First-principles data

| Compound | Space group | Functional | Result |
|---|---|---|---|
| Hf2PdS6 | No. 2 | HSE06+D3 | cell volume (9 atoms) 189.2 Å³ |
| SrLaH5 | P4/mmm | r2SCAN | cell volume 93.80 Å³; number of formula units Z 1 |
| BaSrSF2 | No. 156 | r2SCAN | cell volume (10 atoms) 227.9 Å³ |
| LiLu2NbO6 | P-1 | HSE06 | cell volume 246.2 Å³; number of formula units Z 2; volume per atom 12.31 Å³ |